DFT results

Crystal & Symmetry & Theory & Result \\
\hline
ZnPbSSe & Pmm2 & PBE & conventional cell volume 116.7 Å³; number of formula units Z 1 \\
W₅Ta₄ & I4/mmm & EAM (force field) & conventional cell volume 300.1 Å³; number of formula units Z 2 \\
TiZrBa₂O₆ & P4/mmm & PBEsol & conventional cell volume (10 atoms) 135.4 Å³ \\
BeHg₃Te₄ & I4̄2m & r2SCAN & conventional cell volume (16 atoms) 506.4 Å³ \\